DFT results

1. Ni₅₆Mo₂₁Si₂₃ amorphous alloy: r2SCAN meta-GGA (remark: a learned potential made the glass) resistivity ρ at 300 K (Kubo-Greenwood) 160 uOhm cm